Simulation summary

| crystal | space group | case | functional | remark | result | expt. |
|---|---|---|---|---|---|---|
| Zn(OH)2·H2O | Cc, monoclinic | - | DFT-r2SCAN | - | formation energy -1.18 eV per atom | - |
| W6Co6C | Fd-3m | - | DFT-r2SCAN | - | average linear thermal expansion coefficient at room temperature 7.4 10⁻⁶/K; mean αL (300–1000 K) 7.9 10⁻⁶/K; direction-averaged linear thermal expansivity at room temperature from a full quasi-harmonic calculation 7.7 10⁻⁶/K; Gruneisen constant at room temperature 2.08; thermal pressure slope αV·KT at room temperature 6.4 MPa/K; volumetric expansion from zero-point vibrations relative to the static lattice 0.35 % of volume | - |
| kiddcreekite Cu6SnWS8 | - | W vacancy (V_W), at the defect's most favorable μ limit | r²SCAN with HSE06 band edges | - | formation energy in the -3 charge state with the Fermi level at the valence band maximum 6.66 eV | - |
| ordered Zr0.5Ti0.5NiCuAl(101) | P-4m2, tetragonal | a half-occupied layer of Cu termination above ZrTi and, on the other side, a half-occupied layer of Cu termination above Cu and 2 Al | DFT-r2SCAN | - | surface energy averaged over both terminations 2.10 J/m^2; azimuthally averaged mean surface stress (tensile > 0) 2.9 N/m | - |
| Zr3Te4S2 | P3m1, trigonal | - | r²SCAN+rVV10 | metallic, and in good metals electrons carry most of the heat | K/μ 1.45; P-wave velocity VP 3.23 km/s; transverse wave speed cT 1.94 km/s; average sound speed v_avg 2.14 km/s; T_Debye 209 K; glass limit of κ_lat 0.43 W/m-K | - |
| RbTl2TmCl6 | R-3 | - | r²SCAN+rVV10 | - | effective mass of electrons 0.95 mₑ | - |
| Y3PdCu3 | Imm2, orthorhombic | - | DFT-r2SCAN | - | DOS at the Fermi level 0.71 per eV per atom | - |
| La3Zn3Si2 | Cmcm, orthorhombic | - | DFT-r2SCAN | - | interband ε2 averaged over 800–2500 nm 27 | - |
| La4SnS3 | I4/mmm, tetragonal | - | r²SCAN+rVV10 | - | absorptive part of the interband relative permittivity at 0.5 eV 21; absorptive part of the interband relative permittivity at 0.75 eV 9.4; absorptive part of the interband relative permittivity at 1 eV 5.5; absorptive part of the interband relative permittivity at 1.25 eV 6.7; absorptive part of the interband relative permittivity at 1.5 eV 6.6; absorptive part of the interband relative permittivity at 2 eV 7.4 | - |
| hcp nickel | - | under +4.5% shear between [1-100] and [11-20] | HSE12 | - | magnetization M 0.97 μB per atom | unstrained Ni (Fm-3m): saturation moment per atom = 0.606 μB (at absolute zero) |
| NiMn(PO4)2 | P2_1/m, monoclinic | - | DFT-HSE06 | - | size of the largest magnetic moment inside any manganese atomic sphere 2.71 Bohr magnetons; size of the largest magnetic moment inside any nickel atomic sphere 1.70 Bohr magnetons | - |
| ZrTe4 | P4/mcc, tetragonal | - | Boltzmann equation in the hybrid HSE06 | without scattering by electrons; metallic, and in good metals electrons carry most of the heat; the lattice part leaves out scattering by electrons, so may be too high | electronic thermal conductivity at room temperature from the Wiedemann–Franz law (r2SCAN) 8.10 W/m-K; κL,max/κL,min at room temperature (HSE06, BTE) 1.67; HSE06-BTE phonon thermal conductivity at room temperature, minimised over all directions 3.71 W/m-K; orientationally averaged κph at room temperature from the BTE with HSE06 force constants 4.54 W/m-K | - |